Calculated properties

With r2SCAN+rVV10, we obtain for Ca3P (Pnma) an energy above hull of 93 meV/atom, a cohesive energy of 3.31 eV/atom, a states at Fermi level of 0.27 per eV per atom, an unenhanced Sommerfeld coefficient of 2.56 mJ/(mol K²) and a density of 2.06 g/cm³. Calculations on MgPd3O6 (Cmmm) with r2SCAN yield an isochoric heat capacity (50 K) of 18 J/(mol K), an isochoric heat capacity (100 K) of 62 J/(mol K), an isochoric heat capacity (200 K) of 136 J/(mol K), an isochoric heat capacity (298 K) of 181 J/(mol K), an isochoric heat capacity (600 K) of 228 J/(mol K) and an isochoric heat capacity (1000 K) of 241 J/(mol K). With r2SCAN, we obtain for Fe2MoAl (P4/mmm, tetragonal) an energy above hull of 174 meV/atom, a cohesive energy of 4.67 eV/atom, a states at Fermi level of 0.67 per eV per atom, an unenhanced Sommerfeld coefficient of 6.36 mJ/(mol K²) and a density of 7.38 g/cm³. With r2SCAN, we obtain for BaPd2Al (Pmmn, orthorhombic) an energy above hull of 0.0 meV/atom, a cohesive energy of 4.22 eV/atom, a states at Fermi level of 0.33 per eV per atom, an unenhanced Sommerfeld coefficient of 3.08 mJ/(mol K²) and a density of 6.55 g/cm³. With PBEsol, we obtain for Mo6PtAg (Pm-3, cubic) a lowest optical phonon at the zone centre (negative if imaginary) of 99.34 cm⁻¹, a mean linear thermal expansion coefficient at 300 K of 6.960 10⁻⁶/K, a mean Grüneisen parameter at 300 K of 2.146, a heat capacity at constant pressure at 300 K of 195.52 J/(mol K) and an entropy at 298.15 K of 264.00 J/(mol K). Calculations on Ru5Ni2Si4 (P3m1, trigonal) with PBEsol+DMFT yield an electronic heat capacity coefficient γ of 29.66 mJ/(mol K²). Calculations on Sr2TiRuO6 (I4/m, tetragonal) with r2SCAN yield an energy above hull of 0.0 meV/atom, a cohesive energy of 5.93 eV/atom, a states at Fermi level of 0.20 per eV per atom, an unenhanced Sommerfeld coefficient of 4.7 mJ/(mol K²) and a density of 5.82 g/cm³. Calculations on RbNa3Li12Si4O16 (I4/m, tetragonal) with r2SCAN yield a vibrational entropy (50 K) of 25 J/(mol K), a vibrational entropy (100 K) of 119 J/(mol K), a vibrational entropy (200 K) of 356 J/(mol K), a vibrational entropy (298 K) of 576 J/(mol K), a vibrational entropy (600 K) of 1084 J/(mol K) and a vibrational entropy (1000 K) of 1512 J/(mol K). With r2SCAN+U, we obtain for K2UF6 (P-62m) a vibrational entropy (50 K) of 21.6 J/(mol K), a vibrational entropy (100 K) of 74.7 J/(mol K), a vibrational entropy (200 K) of 176.4 J/(mol K), a vibrational entropy (298 K) of 252.9 J/(mol K), a vibrational entropy (600 K) of 400.5 J/(mol K) and a vibrational entropy (1000 K) of 513.0 J/(mol K). Calculations on BaSiP2 (C2/c, monoclinic) with r2SCAN+rVV10 yield a vibrational entropy (50 K) of 16.0 J/(mol K), a vibrational entropy (100 K) of 42.0 J/(mol K), a vibrational entropy (200 K) of 85.6 J/(mol K), a vibrational entropy (298 K) of 118.4 J/(mol K), a vibrational entropy (600 K) of 183.2 J/(mol K) and a vibrational entropy (1000 K) of 232.8 J/(mol K). Calculations on Mg3GeN (Pm-3m, cubic) with PBEsol yield a lowest optical phonon at the zone centre (negative if imaginary) of 163.6 cm⁻¹, a mean linear thermal expansion coefficient at 300 K of 13.94 10⁻⁶/K, a mean Grüneisen parameter at 300 K of 1.479, a heat capacity at constant pressure at 300 K of 111.30 J/(mol K) and an entropy at 298.15 K of 127.35 J/(mol K). With PBEsol+DMFT, we obtain for NbAg2 (P6/mmm, hexagonal) (+2.25% shear, axes [0001] and [1-100]) an electronic heat capacity coefficient γ of 2.406 mJ/(mol K²). With r2SCAN, we obtain for Li2MgHg3 (P4/mmm, tetragonal) an energy above hull of 0.0 meV/atom, a cohesive energy of 1.38 eV/atom, a states at Fermi level of 0.27 per eV per atom, an unenhanced Sommerfeld coefficient of 3.90 mJ/(mol K²), a density of 9.44 g/cm³ and a formation energy with spin-orbit coupling of -0.377 eV/atom. With r2SCAN+rVV10, harmonic, at constant volume, we obtain for YB3O6 (P-1, triclinic) a harmonic heat capacity at 298 K by r2SCAN of 139 J/(mol K). With r2SCAN, we obtain for MgTi5S10 (P-1) an energy above hull of 2 meV/atom, a cohesive energy of 4.99 eV/atom, a states at Fermi level of 0.46 per eV per atom, an unenhanced Sommerfeld coefficient of 17.4 mJ/(mol K²) and a density of 3.11 g/cm³. Calculations on Fe2Ni3Ir5 (C2/m) with r2SCAN yield an energy above hull of 31 meV/atom, a cohesive energy of 5.96 eV/atom, a states at Fermi level of 0.74 per eV per atom, an unenhanced Sommerfeld coefficient of 17.5 mJ/(mol K²), a density of 16.21 g/cm³ and a formation energy with spin-orbit coupling of -0.079 eV/atom. With r2SCAN+rVV10, quasi-harmonic to first order, at constant pressure, with the electrons' part, if any, we obtain for W4Al3B4 (Immm) a heat capacity at constant pressure at 300 K by r2SCAN of 213 J/(mol K). With r2SCAN, harmonic, we obtain for LiCuGe (P-6m2, hexagonal) a ratio of the lowest phonon gap's upper edge to its lower (1 if there is no gap) by r2SCAN of 1.16, a zero-point energy by r2SCAN of 36.7 meV per atom and a vibrational entropy at 298 K by r2SCAN of 95.7 J/(mol K). Calculations on CuAu5Zn8 (I-4, tetragonal) with r2SCAN yield an energy above hull of 94 meV/atom, a cohesive energy of 2.45 eV/atom, a states at Fermi level of 0.29 per eV per atom, an unenhanced Sommerfeld coefficient of 9.5 mJ/(mol K²), a density of 11.73 g/cm³ and a formation energy with spin-orbit coupling of -0.113 eV/atom. With PBEsol+DMFT, we obtain for TaCo2In (P4/mmm, tetragonal) an electronic heat capacity coefficient γ of 25.320 mJ/(mol K²). Calculations on 1T-PdSe2 (P-3m1, trigonal) with PBEsol+DMFT yield an electronic heat capacity coefficient γ of 3.093 mJ/(mol K²). With r2SCAN, we obtain for LiPd2Au5 (I4/mmm, tetragonal) an energy above hull of 25 meV/atom, a cohesive energy of 3.59 eV/atom, a states at Fermi level of 0.28 per eV per atom, an unenhanced Sommerfeld coefficient of 5.28 mJ/(mol K²), a density of 15.22 g/cm³ and a formation energy with spin-orbit coupling of -0.230 eV/atom. Calculations on ZnSiP (C2/m) with r2SCAN yield an energy above hull of 67 meV/atom, a cohesive energy of 3.38 eV/atom, a states at Fermi level of 0.009 per eV per atom, an unenhanced Sommerfeld coefficient of 0.06 mJ/(mol K²) and a density of 3.61 g/cm³. With r2SCAN, we obtain for NbW3Mo2 (Imma, orthorhombic) an energy above hull of 9 meV/atom, a cohesive energy of 7.00 eV/atom, a states at Fermi level of 0.40 per eV per atom, an unenhanced Sommerfeld coefficient of 5.58 mJ/(mol K²), a density of 14.37 g/cm³ and a formation energy with spin-orbit coupling of -0.056 eV/atom. Calculations on Ti2Se3 (R-3c, rhombohedral) with PBEsol+DMFT yield an electronic heat capacity coefficient γ of 16.545 mJ/(mol K²). With r2SCAN+rVV10, we obtain for SrSbBr (P21/m) an energy above hull of 0.0 meV/atom, a cohesive energy of 3.73 eV/atom, a states at Fermi level of 0.015 per eV per atom, an unenhanced Sommerfeld coefficient of 0.09 mJ/(mol K²), a density of 5.31 g/cm³ and a formation energy with spin-orbit coupling of -1.654 eV/atom. With r2SCAN+rVV10, we obtain for Ba2CaAg2S4 (C2/m, monoclinic) an isochoric heat capacity (50 K) of 83.7 J/(mol K), an isochoric heat capacity (100 K) of 153.9 J/(mol K), an isochoric heat capacity (200 K) of 201.6 J/(mol K), an isochoric heat capacity (298 K) of 213.3 J/(mol K), an isochoric heat capacity (600 K) of 221.4 J/(mol K) and an isochoric heat capacity (1000 K) of 223.2 J/(mol K). With r2SCAN, we obtain for B2AsP (I-42d) a vibrational entropy (50 K) of 1.2 J/(mol K), a vibrational entropy (100 K) of 8.0 J/(mol K), a vibrational entropy (200 K) of 28.8 J/(mol K), a vibrational entropy (298 K) of 50.0 J/(mol K), a vibrational entropy (600 K) of 103.6 J/(mol K) and a vibrational entropy (1000 K) of 150.4 J/(mol K). Calculations on V5Pd7 (C2/m, monoclinic) with PBEsol+DMFT yield an electronic heat capacity coefficient γ of 42.73 mJ/(mol K²). Calculations on VCr (Pm-3m, cubic) with PET-OMAD-S (machine-learned potential) yield a mean linear thermal expansion coefficient at 300 K of 8.816 10⁻⁶/K, a mean Grüneisen parameter at 300 K of 1.766, a heat capacity at constant pressure at 300 K of 45.56 J/(mol K) and an entropy at 298.15 K of 49.42 J/(mol K). Calculations on SiC:H glass (88 at.% Si, 7 at.% C and 5 at.% H, 2.243 g/cm3) with r2SCAN+rVV10 (remark: a learned potential made the glass) yield a vibrational entropy at 300 K of 2.29 k_B per atom and a zero-point energy of 71.9 meV/atom. Calculations on Pd6Cu2Ag (Fmmm, orthorhombic) with r2SCAN yield an energy above hull of 29 meV/atom, a cohesive energy of 3.96 eV/atom, a states at Fermi level of 0.83 per eV per atom, an unenhanced Sommerfeld coefficient of 17.55 mJ/(mol K²) and a density of 11.15 g/cm³.